First-principles data

ZnInAsTe (R3m)
functional: r2SCAN+rVV10
magnetic moment per formula unit: 0.00 μB

Ba2LuIrO6 (Fm-3m)
functional: r²SCAN
net magnetic moment: 2.0 μB/formula unit

Cu2Mn3O5 (R-3m, rhombohedral)
functional: DFT-LDA
remark: another spin order may be lower
total magnetic moment: 12.86 μB per formula unit

Mn2O6Pb (P-31m, trigonal)
functional: HSE12s
remark: not the ground state
total spin moment per formula unit: 6.00 μB